First-principles data

AgGeF₆ (P-1) by r²SCAN => unit cell volume 103.6 Å³, number of atoms in the cell 8
SnO2 (I41/amd) by rigid-ion Morse (force field) => unit cell volume 347.7 Å³, number of atoms in the cell 12, volume per atom 28.98 Å³
BaCu₂Si₂N (I4/mmm) by HSE06 => unit cell volume (12 atoms) 200.9 Å³, volume per atom 16.74 Å³
potassium lithium lead chloride KLiPbCl₄ (P2₁/m) by r2SCAN+rVV10 => unit cell volume (Z = 2) 362.5 Å³
Ba3SnBr2 (Immm) by r2SCAN+rVV10 => unit cell volume 486.5 Å³, number of atoms in the cell 12
zirconium niobium carbide ZrNb₂C₂ (Immm) by r²SCAN => unit cell volume (10 atoms) 141.7 Å³
rock-salt CdO by r2SCAN+rVV10 => unit cell volume (Z = 4) 104.2 Å³
Sc2CS (R-3m) by HSE06 => unit cell volume (hexagonal axes) 182.0 Å³, number of formula units Z 3, volume per atom 15.17 Å³
europium bismuth oxide Eu₂BiO₂ (I4/mmm) by r²SCAN => unit cell volume (Z = 2) 226.6 Å³, volume per atom 22.66 Å³
CsCl-type HoRh by r2SCANh => unit cell volume (Z = 1) 38.44 Å³, volume per atom 19.22 Å³
chalcopyrite BeGeP₂ by RPBE => unit cell volume (Z = 4) 289.9 Å³
Mo₂SSe₃ (P3m1) by LDA => unit cell volume 112.2 Å³, number of atoms in the cell 6, volume per atom 18.69 Å³
magnesium palladium silicide Mg₃Pd₁₃Si₂ (P4/mmm) by r²SCAN => unit cell volume 274.7 Å³, number of atoms in the cell 18
neptunium silicide NpSi₂ (C2/c) by GGA-PBEsol => unit cell volume 211.3 Å³, number of formula units Z 4
HfZr₂GeO₈ (Amm2) by GGA-PBEsol => unit cell volume (24 atoms) 259.7 Å³
GeSiN₂O (Cc) by r²SCAN => unit cell volume (20 atoms) 256.3 Å³, volume per atom 12.82 Å³
thorium osmium chloride ThOsCl (P4/nmm) by r2SCAN+rVV10 => unit cell volume (6 atoms) 138.1 Å³
YHfZr₂ intermetallic (Cmmm) by r²SCAN => unit cell volume (Z = 2) 198.2 Å³, volume per atom 24.77 Å³
BaSrZrTiO₆ (P4₂/m) by SevenNet-0+D3(BJ) (machine-learned potential) => unit cell volume 271.3 Å³, number of formula units Z 2, volume per atom 13.57 Å³
Cs2NaOs3O12 (R-3m) by r²SCAN => unit cell volume (hexagonal axes, Z = 3) 869.4 Å³
spinel ZnCo₂S₄ by PET-OMAD-S (machine-learned potential) => unit cell volume 849.9 Å³, number of formula units Z 8, volume per atom 15.18 Å³
cadmium zinc telluride CdZnTe₂ (P-4m2) by PET-OMAD-S (machine-learned potential) => unit cell volume 124.1 Å³, number of formula units Z 1
GeS2 (P6222) by SevenNet-l3i5 (machine-learned potential) => unit cell volume 275.3 Å³, number of atoms in the cell 9
NaBi2S3F (P21/m) by PET-MAD-S 1.6 (machine-learned potential) => unit cell volume 324.4 Å³, number of atoms in the cell 14
TiRh₄Zn₂Ga intermetallic (P4/mmm) by PET-MAD-S 1.6 (machine-learned potential) => unit cell volume (Z = 1) 109.3 Å³, volume per atom 13.66 Å³
Cu2Bi2O7 (C2/m) by SevenNet-0 (machine-learned potential) (remark: doubtful: it relaxed to a cell whose proportions differ from the given one's by over 8%) => unit cell volume 359.5 Å³, number of formula units Z 2
ScFeRh (Imma) by GGA-PBE => unit cell volume (Z = 4) 185.6 Å³, volume per atom 15.47 Å³
Au₃CuSn₄ intermetallic (P2/m) by PET-OMAD-S (machine-learned potential) => unit cell volume (8 atoms) 171.6 Å³
MnHAsO₃ (P-1) by r2SCAN+U => unit cell volume 178.6 Å³, number of formula units Z 2, volume per atom 14.88 Å³
mercury zinc selenide HgZnSe₂ (Cm) by Stillinger-Weber (force field) => unit cell volume 405.0 Å³, number of atoms in the cell 16
defect chalcopyrite ZnGa2Se4 (I-4) by GGA-PBE => unit cell volume (Z = 2) 350.6 Å³
chalcopyrite BeGeAs₂ by GGA-PBEsol => unit cell volume (Z = 4) 314.3 Å³, volume per atom 19.64 Å³